DFT results

When ZrReSi in P-62m is calculated with DFT-r2SCAN, the conventional cell volume (9 atoms) is 144.2 Å³.